Computed values

CuAuAg4 (space group C2/m) was studied in r²SCAN, where its average distance between Cu and its 12 nearest neighbours equals 2.848 angstrom.